Calculations on CdZnO2 (R-3m) with RPBE yield a unit cell volume (hexagonal axes) of 144.7 Å³ and a number of formula units Z of 3.
Calculations on orthorhombic YNi2B2 (yttrium nickel boride) (Fddd) with r²SCAN yield a conventional cell volume of 489.3 Å³ and a number of formula units Z of 8.
Calculations on monoclinic Sr2SnSi2 (strontium tin silicide) (P2/m) with vdW-DF3-opt2 yield a unit-cell volume (Z = 1) of 132.6 Å³.
With r²SCAN, we obtain for orthorhombic ordered ZnSe0.125Te0.875 (Pmm2) a cell volume (16 atoms) of 444.4 Å³.
With r2SCAN+rVV10, we obtain for orthorhombic MgSb2S4 (Cmc21) a unit cell volume of 674.0 Å³, a number of formula units Z of 4 and a volume per atom of 24.07 Å³.
Calculations on Ho4Ni3Ge12 (Pmm2) with GGA-PBE yield a volume of the unit cell (Z = 1) of 354.3 Å³ and a volume per atom of 18.65 Å³.
Calculations on orthorhombic HfIrSi2 (hafnium iridium silicide) (Pmn21) with TM yield a volume of the unit cell (Z = 2) of 119.2 Å³.
Calculations on cubic intermetallic Mn2FeIn (F-43m) with PET-OMat-S (machine-learned potential) (remark: not the ground state) yield a unit cell volume (Z = 4) of 227.5 Å³ and a volume per atom of 14.22 Å³.
Calculations on ZrSiS (P4/nmm) with PET-MAD-S 1.6 (machine-learned potential) yield a cell volume (Z = 2) of 102.5 Å³ and a volume per atom of 17.08 Å³.
With r²SCAN, we obtain for cubic intermetallic ScZrCoZn (F-43m) a volume of the conventional unit cell (16 atoms) of 277.4 Å³.
With r²SCAN, we obtain for rhombohedral La12Ga6C (lanthanum gallium carbide) (R-3) a conventional cell volume (hexagonal axes, 57 atoms) of 1760 Å³ and a volume per atom of 30.87 Å³.
Calculations on hexagonal intermetallic Ta4Cr3 (P6/mmm) with HSE yield a volume of the conventional unit cell of 106.7 Å³, a number of formula units Z of 1 and a volume per atom of 15.24 Å³.
With optB86b-vdW, we obtain for orthorhombic AuSnTe (gold tin telluride) (Pca21) a unit cell volume (Z = 4) of 314.6 Å³.
With HSE12+SOC, we obtain for monoclinic intermetallic NbW3Al4 (Pm) a cell volume (8 atoms) of 124.4 Å³.
With HSE, we obtain for monoclinic Cs3Rb3Cl2Br4 (C2) a conventional cell volume of 1056 Å³ and a number of formula units Z of 2.
With GGA-PBEsol, we obtain for orthorhombic Sr2ZnO3 (strontium zinc oxide) (Immm) a unit-cell volume of 175.8 Å³ and a number of atoms in the cell of 12.